Simulation summary

Calculations on Dy3GaS6 (dysprosium gallium sulfide) (Cmc21, #36) with r2SCAN (remark: 4f levels left out) yield an upper-bound estimate of the polarization reversal barrier Eb of 280 meV/atom, an upper bound on the polar well depth of 280 meV/atom, an intrinsic coercive field Ec (upper bound) of 150 MV/cm and an energy difference ΔE (non-polar reference minus polar structure) of 280 meV/atom.